{"formula": "CaCuVTe3", "sg": "P21/m", "xc": "r2SCAN+rVV10", "volume of the unit cell [Å³]": 301.6, "number of atoms in the cell": 12, "volume per atom [Å³]": 25.13}
{"formula": "erniggliite (Tl2As2SnS6)", "xc": "DFT (PBEsol)", "volume of the unit cell (Z = 1) [Å³]": 273.7, "volume per atom [Å³]": 24.88}
{"formula": "MgInAlS4", "sg": "Imma, no. 74", "xc": "r2SCAN+rVV10", "volume of the unit cell [Å³]": 573.2, "number of atoms in the cell": 28}
{"formula": "KAc2AsTe2", "sg": "P-3m1, no. 164", "xc": "r2SCAN+rVV10", "volume of the unit cell (6 atoms) [Å³]": 227.1}
{"formula": "CeCo2Ni2Si", "sg": "Cmmm", "xc": "DFT (r2SCAN)", "volume of the unit cell [Å³]": 163.0, "number of atoms in the cell": 12}
{"formula": "UPdSn", "sg": "P6/mmm, no. 191", "xc": "DFT (PBEsol)", "volume of the unit cell [Å³]": 119.7, "number of formula units Z": 2}
{"formula": "YPbCo3O7", "sg": "Cm, no. 8", "xc": "PBE+U", "volume of the unit cell (48 atoms) [Å³]": 673.0}
{"formula": "NbCo", "sg": "Pnma", "xc": "DFT (r2SCAN)", "volume of the unit cell (Z = 4) [Å³]": 114.7}
{"formula": "wakefieldite (CeVO4)", "xc": "DFT (PBE)", "volume of the unit cell (24 atoms) [Å³]": 351.8}
{"formula": "Ti2NbNiSi8", "sg": "Pmm2, no. 25", "xc": "DFT (PBE)", "volume of the unit cell [Å³]": 170.3, "number of atoms in the cell": 12}
{"formula": "Nd4Si3S12", "sg": "R3c, no. 161", "xc": "DFT (r2SCAN)", "volume of the unit cell (hexagonal axes) [Å³]": 2547, "number of atoms in the cell": 114}
{"formula": "Cd2HgZn3Te6", "sg": "P3m1, no. 156", "xc": "MACE-MPA-0+D3(BJ) (machine-learned potential)", "volume of the unit cell (12 atoms) [Å³]": 381.4, "volume per atom [Å³]": 31.78}
{"formula": "Zr4Sb2O11", "sg": "C2/c, no. 15", "xc": "DFT (r2SCAN)", "volume of the unit cell (Z = 4) [Å³]": 889.4}
{"formula": "Sc2N", "sg": "P6_3mc, no. 186", "xc": "DFT (r2SCAN)", "volume of the unit cell (Z = 2) [Å³]": 96.93}
{"formula": "AgCa2GaSe4", "sg": "I-42m, no. 121", "xc": "PBE0", "volume of the unit cell [Å³]": 484.0, "number of atoms in the cell": 16}
{"formula": "NaBe4As2P", "sg": "C2/m, no. 12", "xc": "hybrid DFT (HSE06)", "volume of the unit cell [Å³]": 244.7, "number of atoms in the cell": 16}